At the r2SCAN level, DyAsS (space group Pnma, no. 62) shows a formation enthalpy of -1.81 eV/atom.

At the r²SCAN+rVV10 level, SiAs4Se8(311) surface (space group F-43m, no. 216) (terminated by As over half a layer of Se and As, from the bulk band edges) shows a surface electron affinity of 4.39 eV.

According to r²SCAN+D4, ordered Ta2Se0.5S0.5 (space group P4mm, no. 99) has a G of 55 GPa and an elastic modulus of 135 GPa.

At the PBEsol level, ZrNi2Si2 (space group I4/mmm) (+1.5% uniaxial strain along [001], other dimensions held) shows a ρ_ab (phonon-limited, 300 K) of 16.20 μΩ·cm, a c-axis resistivity due to electron-phonon scattering at room temperature of 8.982 μΩ·cm, a λ_e-ph of 0.279 and an electron mean free path at room temperature of 8.410 nm.